Calculated properties

Ta2WCo5Ni4 [Pmm2] | SevenNet-l3i5 (machine-learned potential) | unit cell volume (Z = 1): 145.0 Å³
wurtzite ZnO [P63mc] | r2SCAN+D3 | unit-cell volume (Z = 2): 46.76 Å³ | volume per atom: 11.69 Å³
VSnSe4 [P2/m] | r2SCAN+D3(BJ) | unit cell volume: 139.8 Å³ | number of atoms in the cell: 6
T2-MgAl2C2 [P-3m1] | DFT (PBEsol) | unit-cell volume: 56.95 Å³ | number of formula units Z: 1
Bi1 In4 Sb3 [P-43m] | BEEF-vdW | unit cell volume (8 atoms): 307.7 Å³ | volume per atom: 38.46 Å³
AgCu2Sn4 [C2/m] | PET-OMat-S (machine-learned potential) | unit cell volume (14 atoms): 303.2 Å³ | volume per atom: 21.66 Å³
Er2PdAl3 [P63/mmc] | DFT (r2SCAN) | unit cell volume (12 atoms): 228.0 Å³ | volume per atom: 19.00 Å³
Hg5 S2 Se2 Te1 [C222] | DFT (PBE) | unit cell volume: 1226 Å³ | number of formula units Z: 4 | volume per atom: 30.64 Å³
alpha-quartz SiO2 | DFT (r2SCAN) | cell volume V (Z = 3): 113.6 Å³
CoSnCl6 [R-3] | DFT (r2SCAN) | unit-cell volume (hexagonal axes): 548.7 Å³ | number of atoms in the cell: 24
Ti2PtS4Se2 [P3m1] | rVV10 | conventional cell volume (Z = 1): 186.6 Å³
HP3-SiS2 | vdW-DF-cx | unit cell volume (Z = 4): 257.0 Å³ | volume per atom: 21.42 Å³
Hf3 Ti1 [Pm-3m] | LAK | volume of the conventional unit cell: 89.19 Å³ | number of formula units Z: 1
Y4SnSbSe2 [P2/m] | DFT (PBEsol) | conventional cell volume: 207.9 Å³ | number of formula units Z: 1
As2 Cd1 [I4122] | r2SCAN+rVV10 | cell volume: 298.8 Å³ | number of formula units Z: 4 | volume per atom: 24.90 Å³
ordered In0.8Ga0.2N [R-3m] | DFT (PBEsol) | conventional cell volume (hexagonal axes, 30 atoms): 357.6 Å³
BaMg4Cd4 [I4/mmm] | DFT (PBEsol) | volume of the unit cell (Z = 2): 445.5 Å³ | volume per atom: 24.75 Å³
TiAlAg2 [Cmcm] | hybrid DFT (HSE06) | unit-cell volume: 267.5 Å³ | number of formula units Z: 4 | volume per atom: 16.72 Å³
HfSiTe4 [Cmc21] | rev-vdW-DF2 | unit cell volume (24 atoms): 687.1 Å³
Ge1 Si1 W1 [I4mm] | optB88-vdW | unit cell volume: 88.61 Å³ | number of formula units Z: 2
O3 Si1 Sn1 [Cm] | PBE+D3(BJ) | volume of the conventional unit cell: 264.1 Å³ | number of formula units Z: 4 | volume per atom: 13.21 Å³
NaBa2Cu3S5 [C2/m] | vdW-DF2 | cell volume V: 1038 Å³ | number of atoms in the cell: 44
pyrite-type OsS2 | DFT (r2SCAN) | unit cell volume: 179.3 Å³ | number of formula units Z: 4 | volume per atom: 14.94 Å³
ordered RbMgAs0.5P0.5 [P-6m2] | r2SCAN+rVV10 | cell volume (6 atoms): 182.3 Å³